Simulation summary

When Ba2Zr6BCl17 in I4/m is calculated with r²SCAN+rVV10 and r²SCAN, the electron Fröhlich parameter α_e is 5.69, the Frohlich coupling strength for holes is 9.19 and the effective longitudinal optical phonon frequency is 18 meV. When URbO₃Cl in P2₁/m is calculated with DFT-r2SCAN, the electron Fröhlich parameter α_e is 29.1, the Frohlich coupling strength for holes is 9.92 and the effective longitudinal optical phonon frequency is 37 meV. When CdS in P6₃mc is calculated with r²SCAN+rVV10 and r²SCAN, the electron Fröhlich parameter α_e is 0.530, the electron polaron binding energy E_p is 20 meV, the polaron mass for electrons is 0.17 m_e, the Frohlich coupling strength for holes is 1.29, the binding energy E_pol of a hole polaron is 48 meV and the m_pol (holes) is 1.4 m_e. We ran DFT-r2SCAN on Rb₂TiI₆O₁₈ in R3̄ and found that its electron Fröhlich parameter α_e is 5.97, its Frohlich coupling strength for holes is 7.74 and its effective longitudinal optical phonon frequency is 46 meV. When YSb₃O₉ in Cmcm is calculated with DFT-r2SCAN, the electron Fröhlich parameter α_e is 1.77, the electron polaron binding energy E_p is 110 meV, the polaron mass for electrons is 0.52 m_e, the Frohlich coupling strength for holes is 4.90, the binding energy E_pol of a hole polaron is 319 meV and the effective longitudinal optical phonon frequency is 61 meV. We ran DFT-r2SCAN on GaSrSbO in P6₃mc and found that its electron Fröhlich parameter α_e is 0.783, its electron polaron binding energy E_p is 26 meV, its polaron mass for electrons is 0.33 m_e, its Frohlich coupling strength for holes is 0.778 and its binding energy E_pol of a hole polaron is 26 meV. When ZnCu₂SiTe₂Se₂ in Fmm2 is calculated with DFT-r2SCAN, the electron Fröhlich parameter α_e is 0.218, the electron polaron binding energy E_p is 5.7 meV, the polaron mass for electrons is 0.25 m_e, the Frohlich coupling strength for holes is 0.280, the binding energy E_pol of a hole polaron is 7.3 meV and the effective longitudinal optical phonon frequency is 26 meV. We ran DFT-r2SCAN on SnCu₂CaS₄ in I4̄2m and found that its electron Fröhlich parameter α_e is 0.388, its electron polaron binding energy E_p is 14 meV, its polaron mass for electrons is 0.26 m_e and its effective longitudinal optical phonon frequency is 35 meV. We ran DFT-r2SCAN on Cd₂HgO₃ in R3̄m and found that its electron Fröhlich parameter α_e is 0.691, its electron polaron binding energy E_p is 34 meV, its polaron mass for electrons is 0.22 m_e and its effective longitudinal optical phonon frequency is 49 meV. When Zn2Ge3O8 in P4332 is calculated with DFT-r2SCAN, the electron Fröhlich parameter α_e is 1.23, the electron polaron binding energy E_p is 95 meV, the polaron mass for electrons is 0.37 m_e and the effective longitudinal optical phonon frequency is 76 meV. When BiMgBa₂Sb in Cmc2₁ is calculated with r²SCAN+rVV10 and r²SCAN, the electron Fröhlich parameter α_e is 0.783, the electron polaron binding energy E_p is 13 meV, the polaron mass for electrons is 0.41 m_e, the Frohlich coupling strength for holes is 0.813, the binding energy E_pol of a hole polaron is 14 meV and the m_pol (holes) is 0.47 m_e. We ran DFT-r2SCAN on spinel Al₂HgS₄ and found that its electron Fröhlich parameter α_e is 0.573, its electron polaron binding energy E_p is 22 meV, its polaron mass for electrons is 0.17 m_e, its Frohlich coupling strength for holes is 1.50, its binding energy E_pol of a hole polaron is 59 meV and its effective longitudinal optical phonon frequency is 39 meV. When RhAuS₂ in R3̄m is calculated with DFT-r2SCAN, the electron Fröhlich parameter α_e is 0.052, the electron polaron binding energy E_p is 0.65 meV, the polaron mass for electrons is 0.35 m_e, the Frohlich coupling strength for holes is 0.093, the binding energy E_pol of a hole polaron is 1.1 meV and the m_pol (holes) is 0.83 m_e. We ran r²SCAN+rVV10 and r²SCAN on CsMgBr3 in P63/mmc and found that its electron Fröhlich parameter α_e is 3.03, its electron polaron binding energy E_p is 56 meV, its polaron mass for electrons is 0.58 m_e, its Frohlich coupling strength for holes is 6.32 and its effective longitudinal optical phonon frequency is 18 meV. When CdMg₃O₄ in Cmmm is calculated with DFT-r2SCAN, the electron Fröhlich parameter α_e is 1.58, the electron polaron binding energy E_p is 121 meV, the polaron mass for electrons is 0.42 m_e, the Frohlich coupling strength for holes is 4.27, the binding energy E_pol of a hole polaron is 340 meV and the effective longitudinal optical phonon frequency is 75 meV. We ran r²SCAN+rVV10 and r²SCAN on Tl4PbI6 in Pbam and found that its electron Fröhlich parameter α_e is 2.24, its electron polaron binding energy E_p is 26 meV, its polaron mass for electrons is 0.52 m_e and its effective longitudinal optical phonon frequency is 11 meV.